DFT results

## Al$_3$LiCs$_2$F$_{12}$ [No. 166], Al antisite on the Li site
r²SCAN with HSE06 band edges results
remark: further charges may be stable
(0/2+) defect level above the top of the valence band: 8.26 eV
(0/2+) defect level below the bottom of the conduction band: 1.35 eV

## ZrNBr [R-3m], C on N's site
HSE06 results
(2+/3+) defect level above the top of the valence band: 0.32 eV
(2+/3+) defect level below the bottom of the conduction band: 2.05 eV
(+/2+) defect level above the top of the valence band: 0.95 eV
(+/2+) defect level below the bottom of the conduction band: 1.42 eV
(-/+) defect level above the top of the valence band: 0.96 eV
(-/+) defect level below the bottom of the conduction band: 1.40 eV

## BaZn3Sn4O12 [Im-3], F on O's site
r²SCAN with HSE06 band edges results
(0/+) defect level above the top of the valence band: 2.95 eV
(0/+) defect level below the bottom of the conduction band: 0.01 eV

## InCdAsS [No. 160], Y replacing Cd
r²SCAN+rVV10 with HSE06 band edges results
(0/+) defect level above the top of the valence band: 0.91 eV
(0/+) defect level below the bottom of the conduction band: 0.01 eV